Calculated properties

compound; space group; method; unit-cell volume (24 atoms) [Å³]
Zn₂CrN₃; Cmc2₁; r2SCAN; 270.7